First-principles data

* Co₃Ni [P6₃/mmc, no. 194], -0.8% uniaxial strain along [1-100]: PBEsol+DMFT electronic specific heat coefficient C_el/T 83.36 mJ/(mol K²)